DFT results

## Ta2TeSe3 in P63mc, #186
optB86b-vdW results
cell volume per atom: 23 Å^3/atom

## CdGe3S4 in R3m, #160
MACE-MPA-0 (machine-learned potential) results
formation energy from the elements: -0.3 eV atom⁻¹

## Sr3PCl3 in Pm-3m, #221
PBE0 results
calculated min. direct gap: 3.101 eV

## CeCr2Si2N in P4/mmm, #123
PBE results
mass density: 6.27 g/cc
ΔE vs. competing phases: 53 meV atom⁻¹
energy of cohesion: 5.18 eV atom⁻¹
DOS at EF: 0.83 per eV per atom

## As, sheet
HSE06 results
calculated bandgap energy: 0.7 eV

## PbF3 in R-3, #148
HSE06 results
calculated bandgap energy: 3.7 eV

## UBi in Pm-3m
PBE results
mass density: 13.18 g/cc
ΔE vs. competing phases: 98 meV atom⁻¹
energy of cohesion: 4.30 eV atom⁻¹
DOS at EF: 1.52 per eV per atom
expt.: UBi (sodium chloride structure, Fm-3m): density = 11.52 g/cm³

## D022 titanium trialuminide
LDA results
cell volume per atom: 15 Å^3/atom